Simulation summary

Ni2TaGa in Fm-3m was studied in r²SCAN+rVV10, where its total spin moment equals 0.00 μB per formula unit.

KCo2O3 in Cm was studied in r²SCAN+U+rVV10, where its magnetic moment equals 0.00 μB/formula unit.

Within r²SCAN+rVV10, ThTe in Fm-3m is found to have a net moment of 0.00 μB/formula unit.

Within r²SCAN, CsH2F3 in Imm2 is found to have a total spin moment of 0.00 μB/formula unit.

Ba2RuTaO6 in P4/mmm was studied in r²SCAN (remark: another spin order may be lower), where its net magnetic moment equals 1.11 μB/formula unit.

Within HSE, AuScS2 in R-3m is found to have a net magnetic moment of 0.00 μB/formula unit.

PbSnTeSe in R3m was studied in HSE06+D3, where its net moment equals 0.00 μB/formula unit.

Within r²SCAN+rVV10, Na3SnBi2 in P4/mmm is found to have a total magnetic moment of 0.00 μB per formula unit.

Within r²SCAN, Sr2Mg17 in R-3m is found to have a magnetic moment of 0.00 μB per formula unit.

Within r²SCAN+U, InVSbO6 in C2/c is found to have a magnetic moment of 1.00 μB/formula unit.

Within r²SCAN, K2NiFe(CN)6 in Fm-3m (remark: the magnetic order is undecided) is found to have a total spin moment per formula unit of 2.00 μB.

Within GGA-PBE, Ca3TiCAs2 in P-6m2 is found to have a magnetic moment of 0.00 μB/formula unit.